First-principles data

Within PBEsol, Ga6P2AsSb3 (Pm) is found to have a unit cell volume (Z = 1) of 295.1 Å³.
Ba₂Cu₂CoO₂Se₂ (No. 139) was studied in PBEsol, where its unit cell volume (Z = 2) equals 315.2 Å³.
VSi (R-3m) was studied in r²SCAN, where its unit cell volume (hexagonal axes, Z = 3) equals 87.78 Å³ and its volume per atom equals 14.63 Å³.
Pb₂CdSnSe₂S₂ (No. 6) was studied in SOGGA11, where its unit cell volume equals 599.6 Å³ and its number of atoms in the cell equals 24.